Computed values

At the DFT-PBEsol level, Cu$_{3}$AgGe$_{2}$Se$_{2}$Te$_{4}$ (P1) shows a K$_{0}$ of 58 GPa.
At the HSE06 with spin–orbit coupling level, BaMg$_{3}$Sn$_{2}$ (C2/m) shows an undoped electrical conductivity over relaxation time along the best-conducting direction at 300 K of 120 ×10¹⁸ per Ω m s, an undoped electrical conductivity over relaxation time along the best-conducting direction at 600 K of 130 ×10¹⁸ per Ω m s, an undoped electrical conductivity over relaxation time along the best-conducting direction at 900 K of 130 ×10¹⁸ per Ω m s, an undoped σ/τ along the second-best conducting axis at 300 K of 53 ×10¹⁸ per Ω m s, an undoped σ/τ along the second-best conducting axis at 600 K of 49 ×10¹⁸ per Ω m s and an undoped σ/τ along the second-best conducting axis at 900 K of 52 ×10¹⁸ per Ω m s.
According to DFT (r2SCAN), YCo2Sb2 (P4/nmm) has an absorption cross section per unit volume of a small sphere in water from 400 to 700 nm of 16 μm²/μm³ and an absorption cross section per unit volume of a small sphere in water from 700 to 1350 nm of 7.6 μm²/μm³.
At the DFT (r2SCAN) level, a (301) slab of InAl$_{4}$N$_{5}$ (P2$_{1}$) shows a surface energy γ of 2.24 J/m².
At the r2SCAN+rVV10 level, C18H12Cl2MnN6 (P-1) shows a mean Bader basin volume V$_{Bader}$ of Mn of 12.8 Å^3, a mean Bader basin volume V$_{Bader}$ of C of 9.7 Å^3, a mean Bader basin volume V$_{Bader}$ of N of 15.0 Å^3, a mean Bader basin volume V$_{Bader}$ of H of 6.3 Å^3 and a mean Bader basin volume V$_{Bader}$ of Cl of 36.7 Å^3.
At the DFT (r2SCAN) level, Sr$_{2}$Zn$_{2}$Al (Immm) shows a plasma frequency ω$_{p}$ of 4.29 eV, an rms Fermi velocity ⟨v_F²⟩^(1/2) of 5.74 ×10⁵ m/s, a product of resistivity and mean free path of 16.9 ×10⁻¹⁶ Ω m², a min. plasma freq. of 2.69 eV, an ω$_{p}$,max of 5.32 eV and a ρλ along the most favorable axis of 10.6 ×10⁻¹⁶ Ω m².
According to DFT (r2SCAN), Zr6RuAl2 (P-62m) has a L* (CIELAB colour) of 77, a CIELAB a* (+ red, − green) of -1, a yellowness (b*) of -1 and a CIELAB chroma of 1.
At the DFT (r2SCAN) level, Ti$_{4}$Ta$_{4}$C$_{5}$N$_{3}$ (R$\bar{3}$m) shows a volume of 10.4 A^3/atom.